Q: What does MACE-MPA-0 (machine-learned potential) give for LuAgP2 [P4/nmm]?
A: The lowest optical phonon at the zone centre (negative if imaginary) is -254.9 cm⁻¹.

Q: What does r2SCAN meta-GGA give for InGaAsSb [Pmm2]?
A: The lowest optical phonon at the zone centre (negative if imaginary) is 35.85 cm⁻¹.

Task: estimate the r²SCAN+rVV10 result for Hf3Pt2SSe9 [P3m1] (+0.5% uniaxial strain along [1-100]).
Answer: lowest optical phonon at the zone centre (negative if imaginary) 12.61 cm⁻¹

Q: What does DFT (PBEsol) give for CoNbSi [No. 216]?
A: The lowest optical phonon at the zone centre (negative if imaginary) is 293.2 cm⁻¹, the mean lattice thermal conductivity at 300 K is 40.38 W/(m K) and the mean lattice thermal conductivity at 300 K with a single isotope of each element is 40.65 W/(m K).

Q: What does DFT (PBEsol) give for Zn₂HgMgTe₄ [No. 115]?
A: The lowest optical phonon at the zone centre (negative if imaginary) is 27.74 cm⁻¹.

Q: What does r2SCAN meta-GGA give for CuNb [No. 123]?
A: The lowest optical phonon at the zone centre (negative if imaginary) is 179.8 cm⁻¹.

Q: What does DFT (PBEsol) give for Cd₃S₂Se [No. 160]?
A: The lowest optical phonon at the zone centre (negative if imaginary) is 22.81 cm⁻¹, the mean lattice thermal conductivity at 300 K is 6.444 W/(m K), the lattice thermal conductivity across the c axis at 300 K is 6.768 W/(m K), the lattice thermal conductivity along the c axis at 300 K is 5.795 W/(m K) and the mean lattice thermal conductivity at 300 K with a single isotope of each element is 6.630 W/(m K).

Q: What does r2SCAN meta-GGA give for AgNa₂Cl₃ [No. 71] ((001)-plane biaxial strain: -2%)?
A: The lowest optical phonon at the zone centre (negative if imaginary) is 60.87 cm⁻¹.

Task: estimate the PET-MAD-S 1.6 (machine-learned potential) result for ZnHgMg₂Se₄ [No. 115].
Answer: lowest optical phonon at the zone centre (negative if imaginary) 29.30 cm⁻¹, mean lattice thermal conductivity at 300 K 2.249 W/(m K), lattice thermal conductivity across the c axis at 300 K 2.891 W/(m K), lattice thermal conductivity along the c axis at 300 K 0.964 W/(m K) and mean lattice thermal conductivity at 300 K with a single isotope of each element 2.333 W/(m K)

Task: estimate the PET-OMat-S (machine-learned potential) result for Ta₂SrBa₃O₉ [No. 164] (+2.4% (101̄0) biaxial strain, out-of-plane dimension fixed).
Answer: lowest optical phonon at the zone centre (negative if imaginary) -79.68 cm⁻¹

Q: What does DFT (PBEsol) give for NaSbO₂ [No. 15]?
A: The lowest optical phonon at the zone centre (negative if imaginary) is 67.59 cm⁻¹.

Q: What does optB86b-vdW give for NiMnSi₄ [No. 123]?
A: The lowest optical phonon at the zone centre (negative if imaginary) is 90.57 cm⁻¹.

Q: What does r2SCAN meta-GGA give for Be₂HgCdTe₄ [No. 156]?
A: The lowest optical phonon at the zone centre (negative if imaginary) is 18.80 cm⁻¹.

Q: What does PET-OMat-S (machine-learned potential) give for Ag₄Au₄Pt [No. 139]?
A: The lowest optical phonon at the zone centre (negative if imaginary) is 70.22 cm⁻¹.

Task: estimate the HSEsol result for ZnPt₂ScLa [No. 119] (+3% (001) biaxial strain, out-of-plane dimension fixed).
Answer: lowest optical phonon at the zone centre (negative if imaginary) 62.63 cm⁻¹

Task: estimate the HSE06 hybrid DFT result for AlHfTi₆ [No. 187].
Answer: lowest optical phonon at the zone centre (negative if imaginary) -83.90 cm⁻¹

Q: What does HSE06 hybrid DFT give for CdSiTeO₆ [No. 149]?
A: The lowest optical phonon at the zone centre (negative if imaginary) is 125.6 cm⁻¹.

Q: What does PET-OMat-S (machine-learned potential) give for InAl₃P₃Bi [No. 156]?
A: The lowest optical phonon at the zone centre (negative if imaginary) is 38.42 cm⁻¹.

Task: estimate the r2SCAN meta-GGA result for zincite (ZnO) ([11̄00], [112̄0] shear strain component = +1.5%).
Answer: lowest optical phonon at the zone centre (negative if imaginary) 91.17 cm⁻¹

Task: estimate the HSE06 hybrid DFT result for SnHgK₂Se₄ [No. 121] ((001)-plane biaxial strain: -1.5%).
Answer: lowest optical phonon at the zone centre (negative if imaginary) 39.56 cm⁻¹

Q: What does DFT-LDA give for ZrTeHBr [No. 160]?
A: The lowest optical phonon at the zone centre (negative if imaginary) is 113.0 cm⁻¹.

Q: What does PET-OMAD-S (machine-learned potential) give for Zn₂HgMg₂Te₅ [No. 160] (under 1 GPa)?
A: The lowest optical phonon at the zone centre (negative if imaginary) is 13.48 cm⁻¹.

Q: What does r2SCAN meta-GGA give for chalcopyrite CuBSe₂ [No. 122] ([110] axis strained uniaxially by +3%)?
A: The lowest optical phonon at the zone centre (negative if imaginary) is 72.05 cm⁻¹, the mean electronic relative permittivity is 8.807 and the long-wavelength refractive index (mean over directions) is 2.968.

Task: estimate the DFT (PBEsol) result for BaLa2Se3 [P-3m1] (+2.4% shear strain between [11-20] and [0001]).
Answer: lowest optical phonon at the zone centre (negative if imaginary) 71.83 cm⁻¹

Q: What does HSE12 give for CV₂ [No. 164] (uniaxial [0001] strain of +3%, laterally clamped)?
A: The lowest optical phonon at the zone centre (negative if imaginary) is 167.6 cm⁻¹.

Q: What does CHGNet 0.3.0 (machine-learned potential) give for CrB-type ScSi (uniaxial [010] strain of -3%, laterally clamped)?
A: The lowest optical phonon at the zone centre (negative if imaginary) is 69.38 cm⁻¹.

Task: estimate the r2SCAN meta-GGA result for Sn₂S₃Se [No. 46] ((001)-plane biaxial strain: -3%).
Answer: lowest optical phonon at the zone centre (negative if imaginary) 57.84 cm⁻¹, mean lattice thermal conductivity at 300 K 6.024 W/(m K) and mean lattice thermal conductivity at 300 K with a single isotope of each element 6.120 W/(m K)

Task: estimate the HSE06 hybrid DFT result for Sn₂Mg₂P₃As [No. 5] ((001)-plane biaxial strain: +0.75%).
Answer: lowest optical phonon at the zone centre (negative if imaginary) 84.86 cm⁻¹

Task: estimate the DFT (PBEsol) result for Na4Br2IClF4 [Amm2].
Answer: lowest optical phonon at the zone centre (negative if imaginary) 34.44 cm⁻¹, mean electronic relative permittivity 2.778 and long-wavelength refractive index (mean over directions) 1.667

Task: estimate the SevenNet-0 (machine-learned potential) result for Ca2Pd4SiGeBi2 [Amm2].
Answer: lowest optical phonon at the zone centre (negative if imaginary) 10.65 cm⁻¹

Task: estimate the HSE06 hybrid DFT result for InAlZr₂ [No. 47].
Answer: lowest optical phonon at the zone centre (negative if imaginary) 102.9 cm⁻¹

Q: What does DFT (PBEsol) give for Al₃InP₂Sb₂ [No. 160] ((0001)-plane biaxial strain: +1.5%)?
A: The lowest optical phonon at the zone centre (negative if imaginary) is 40.71 cm⁻¹.